First-principles data

Within PBEsol+DMFT at 600 K with a fixed double counting, cubic Sc<sub>2</sub>FePt intermetallic [#225] (double counting: fixed, bands: pbesol, kelvin: 600) is found to have a spectral weight on magnetic ions normalised to the total at the poorer edge of the DMFT energy gap, assigned 0 if there is no gap or a broad band sets it of 0.00 %.
tetragonal HfPd<sub>14</sub>Zn intermetallic [#123] was studied in r2SCAN, where its number of 5d electrons per hafnium atom in filled states equals 2.6, its E<sub>F</sub>-referenced center of mass of the occupied Hf 5d partial DOS equals -3.35 eV, its number of 4d electrons per palladium atom in filled states equals 9.3, its E<sub>F</sub>-referenced center of mass of the occupied Pd 4d partial DOS equals -2.60 eV, its number of 3d electrons per zinc atom in filled states equals 10 and its E<sub>F</sub>-referenced center of mass of the occupied Zn 3d partial DOS equals -6.96 eV.